Computed values

Within r2SCAN+rVV10, Ge2 Sr1 Zn2 (space group #139) is found to have a magnetic moment per formula unit of 0.00 μB.
Within GGA-PBE, Ba2CaPbH2 (space group Cmcm) is found to have a magnetic moment of 0.00 μB/formula unit.
Li5ScO4 (space group Pbca) was studied in r²SCAN, where its total spin moment equals 0.00 μB per formula unit.
Within HSE, As1 Bi3 Se3 (space group #160) is found to have a magnetic moment of 0.00 μB/formula unit.
F2 O4 Ta1 V1 (space group #4) was studied in r²SCAN, where its magnetic moment equals 0.00 μB per formula unit.
Within r²SCAN, Ni7Rh3 (space group C2/m) is found to have a net magnetic moment of 8.79 μB/formula unit.
Within r²SCAN, Ca2Sc2O5 (space group C2/m) is found to have a total magnetic moment of 0.00 μB per formula unit.
Within r²SCAN, B8 Er5 Rh2 (space group #71) (remark: 4f moments left out) is found to have a net magnetic moment of 0.00 μB per formula unit.
Mn4 Mo1 Sc1 (space group #216) was studied in r²SCAN, where its total magnetic moment equals 0.00 μB per formula unit.
Within r²SCAN, cubic SrF₂ is found to have a total magnetic moment of 0.00 μB per formula unit.
Within PBE+D3, NiSO₄·H₂O (space group #15) (remark: D3 may have made this false; in its own antiferromagnetic order) is found to have a net moment of 0.00 μB/formula unit.
Within r²SCAN, Li2 Mg1 O6 Ti2 (space group #12) is found to have a total spin moment of 0.00 μB per formula unit.
Fe1 La1 Mn1 Si2 (space group #119) was studied in GGA-PBEsol (remark: other calculations of this phase find no net moment), where its magnetic moment per formula unit equals 2.54 μB.
Within r²SCAN, Ag3 Bi1 Te3 (space group #148) is found to have a net moment m per formula unit of 0.00 Bohr magnetons.
MnFe3Co4 (space group R-3m) was studied in r²SCAN, where its total magnetic moment per formula unit equals 18.92 μB.
Be2 Mn3 O8 (space group #166) was studied in r2SCAN+U, where its total magnetic moment equals 0.00 μB/formula unit.
Within revPBE+D3, As2 Ba1 Mn2 (space group #139) (remark: in its own antiferromagnetic order) is found to have a net moment m per formula unit of 0.00 Bohr magnetons.
CsCl-type CoFe was studied in GGA-PBEsol, where its total spin moment per formula unit equals 4.51 μB.
Fe3NiCo2 (space group Cmmm) was studied in HSE (remark: doubtful: the cell isn't fully relaxed; another spin order may be lower), where its magnetic moment equals 14.48 μB/formula unit.
Within r²SCAN, Cd1 Cu3 O12 Ti4 (space group #204) is found to have a net magnetic moment of 0.00 μB/formula unit.
Within r²SCAN, B6 Hf2 Th1 (space group #191) is found to have a magnetic moment of 0.00 μB/formula unit.
Within r²SCAN, Fe2 Ge2 Y1 (space group #139) (remark: doubtful: it relaxed to a cell whose proportions differ from the given one's by over 8%) is found to have a net moment per formula unit of 5.24 μB.
Within r²SCAN, KCaNi2H6 (space group Fm-3m) is found to have a net moment m per formula unit of 0.00 Bohr magnetons.
Within HSE, Ba1 Be2 P2 (space group #139) is found to have a net magnetic moment of 0.00 μB/formula unit.
Within r2SCAN+rVV10, Ag1 Cs2 Cu1 F6 (space group #225) is found to have a magnetic moment of 0.00 μB per formula unit.
Within r²SCAN, Fe3 In1 N1 (space group #221) is found to have a magnetic moment of 0.00 μB/formula unit.
Bi1 F6 Na1 Rb2 (space group #225) was studied in HSEsol, where its total spin moment equals 0.00 μB per formula unit.
Mn1 Pt14 Sn1 (space group #123) was studied in r²SCAN (remark: another spin order may be lower), where its magnetic moment per formula unit equals 5.31 μB.
La2FeAlO6 (space group P4/mmm) was studied in r2SCAN+SOC (remark: another spin order may be lower), where its magnetic moment per formula unit equals 5.00 μB.
Within LDA, Ag3 Co4 Cu1 (space group #187) (remark: another spin order may be lower) is found to have a magnetic moment of 6.44 μB per formula unit.
Within GGA-PBEsol, wurtzite MgS is found to have a net magnetic moment of 0.00 μB per formula unit.
Within GGA-PBEsol, Pd12CoSn3 (space group P4/mmm) is found to have a net magnetic moment of 3.41 μB/formula unit.